Calculations on Ti3NbRu3Co (P4mm) with PBEsol+DMFT yield a largest long-lived d-shell local moment in the paramagnetic state of 0.864 μB, a maximum equal-time d-shell moment of 1.745 μB and a m*/m_band of 1.869.

Calculations on Rh3Al (P4/mbm) with PBEsol+DMFT yield a largest long-lived d-shell local moment in the paramagnetic state of 0.091 μB, a maximum equal-time d-shell moment of 1.250 μB and a m*/m_band of 1.172.

Calculations on AgCu2S2O10 (C2/m) (at 7.5 GPa) with PBEsol+DMFT yield a largest long-lived d-shell local moment in the paramagnetic state of 0.913 μB and a maximum equal-time d-shell moment of 0.994 μB.

Calculations on CoPt4 (I4/m) with PBEsol+DMFT yield a largest long-lived d-shell local moment in the paramagnetic state of 1.663 μB, a maximum equal-time d-shell moment of 1.927 μB and a m*/m_band of 2.792.

Calculations on Sr2MnO3F (P4/nmm) with PBEsol+DMFT (remark: not the ground state) yield a largest long-lived d-shell local moment in the paramagnetic state of 3.846 μB and a maximum equal-time d-shell moment of 3.930 μB.

Calculations on MgMnPd2 (R-3m) with PBEsol+DMFT yield a largest long-lived d-shell local moment in the paramagnetic state of 3.859 μB and a maximum equal-time d-shell moment of 3.934 μB.

With PBEsol+DMFT, we obtain for Mn3Co4Pb (P4/mmm) a largest long-lived d-shell local moment in the paramagnetic state of 3.546 μB and a maximum equal-time d-shell moment of 3.699 μB.

With PBEsol+DMFT, we obtain for GdCo2Ge2 (I4/mmm) (remark: not the ground state) a largest long-lived d-shell local moment in the paramagnetic state of 0.204 μB, a maximum equal-time d-shell moment of 1.413 μB and a m*/m_band of 1.329.

Calculations on the (001) surface of CuTa2O6 (P-1) (17.8 Å film) with PBEsol+DMFT (remark: not the ground state) yield a largest long-lived d-shell local moment in the paramagnetic state of 0.886 μB and a maximum equal-time d-shell moment of 0.957 μB.

With PBEsol+DMFT, we obtain for Sr2ZrPdO6 (P4/mmm) (P4/mmm order with 67% unlike pairs) a largest long-lived d-shell local moment in the paramagnetic state of 0.000 μB and a maximum equal-time d-shell moment of 1.100 μB.

With PBEsol+DMFT, we obtain for HfTiFe10 (C2/m) a largest long-lived d-shell local moment in the paramagnetic state of 2.008 μB and a maximum equal-time d-shell moment of 2.459 μB.

Calculations on Sn2CrTe6 (C2/m) with PBEsol+DMFT yield a largest long-lived d-shell local moment in the paramagnetic state of 3.366 μB and a maximum equal-time d-shell moment of 3.588 μB.